{"compound": "Ti3RuRh2", "space_group": "P4/mmm", "method": "DFT (r2SCAN)", "states at the Fermi level [per eV per atom]": 0.92}
{"compound": "In₄YSr₃", "space_group": "#123", "method": "DFT (r2SCAN)", "states at the Fermi level [per eV per atom]": 0.55}
{"compound": "Zr₂HfN₃", "space_group": "#164", "method": "DFT (r2SCAN)", "states at the Fermi level [per eV per atom]": 0.32}
{"compound": "In₂RhSm", "space_group": "#63", "method": "DFT (r2SCAN)", "states at the Fermi level [per eV per atom]": 0.53}
{"compound": "SnRhSm", "space_group": "#189", "method": "DFT (r2SCAN)", "states at the Fermi level [per eV per atom]": 0.80}
{"compound": "Ga₂Ni₃Ba", "space_group": "#12", "method": "DFT (r2SCAN)", "states at the Fermi level [per eV per atom]": 0.54}
{"compound": "FeNi₂O₄", "space_group": "#227", "method": "r2SCAN+U", "states at the Fermi level [per eV per atom]": 0.37}
{"compound": "Zn₄AgPt₃Sr₂", "space_group": "#115", "method": "DFT (r2SCAN)", "states at the Fermi level [per eV per atom]": 0.34}
{"compound": "AuAgBa₂", "space_group": "#26", "method": "DFT (r2SCAN)", "states at the Fermi level [per eV per atom]": 0.63}